Within Stillinger-Weber (force field), Cd4Zn2Se2Te3S (space group #1) ((100) plane strained biaxially by +1%) is found to have a strain-induced change in total energy of 1.913 meV atom⁻¹ and a half-trace of the in-plane stress tensor (compression negative) of 1.074 GPa.
In4Al2PSb5 (space group #156) ((0001) in-plane biaxial strain of +3%, no out-of-plane cell relaxation) was studied in HSE, where its strain-induced change in total energy equals 19.85 meV atom⁻¹ and its half-trace of the in-plane stress tensor (compression negative) equals 3.147 GPa.
Within rVV10, AlSiTe3 (space group #12) ((001) plane strained biaxially by +1.5%) is found to have a strain-induced change in total energy of 4.484 meV atom⁻¹ and a half-trace of the in-plane stress tensor (compression negative) of 1.547 GPa.
Within r²SCAN, CdHgZn2Te4 (cadmium mercury zinc telluride) (space group #8) (+1% uniaxial deformation along [100]) is found to have a strain-induced change in total energy of 0.608 meV atom⁻¹ and a uniaxial stress σ (positive in tension) of 0.615 GPa.
LaAgOSe (space group #129) (+1% uniaxial deformation along [001]) was studied in r²SCAN, where its strain-induced change in total energy equals 0.393 meV atom⁻¹ and its uniaxial stress σ (positive in tension) equals 0.628 GPa.
Within MACE-MPA-0 (machine-learned potential), B20 CoSi ((110) plane strained biaxially by +3%) is found to have a strain-induced change in total energy of 25.68 meV atom⁻¹ and a half-trace of the in-plane stress tensor (compression negative) of 11.97 GPa.
Within PET-OMat-S (machine-learned potential), Y2FeZnC (space group P4/mmm) (+2.4% uniaxial strain along [110]) is found to have a strain-induced change in total energy of 3.098 meV atom⁻¹ and a uniaxial stress σ (positive in tension) of 2.273 GPa.
Ca2O2Cl3 (space group #12) (-3% uniaxial deformation along [100]) was studied in MACE-MPA-0 (machine-learned potential) (remark: doubtful: it relaxed to a cell whose proportions differ from the given one's by over 8%), where its strain-induced change in total energy equals 2.139 meV atom⁻¹ and its uniaxial stress σ (positive in tension) equals -0.968 GPa.
Mn4Co2GaSi (manganese cobalt gallium silicide) (space group #115) ((001) plane strained biaxially by -1.2%) was studied in PET-OMat-S (machine-learned potential), where its strain-induced change in total energy equals 2.826 meV atom⁻¹ and its half-trace of the in-plane stress tensor (compression negative) equals -3.308 GPa.
CaCoNiGe2 (calcium cobalt nickel germanide) (space group #119) ((001) plane strained biaxially by -3%) was studied in r²SCAN (remark: doubtful), where its strain-induced change in total energy equals 15.40 meV atom⁻¹ and its half-trace of the in-plane stress tensor (compression negative) equals -5.000 GPa.
2H-Si ((11-20) in-plane biaxial strain of +2%, no out-of-plane cell relaxation) was studied in r²SCAN, where its strain-induced change in total energy equals 11.96 meV atom⁻¹ and its half-trace of the in-plane stress tensor (compression negative) equals 4.557 GPa.
Zn2Ga3AlO8 (space group R-3m) (+3.6% shear strain between [1-100] and [0001]) was studied in GGA-PBEsol, where its strain-induced change in total energy equals 3.227 meV atom⁻¹ and its shear stress component equals 2.811 GPa.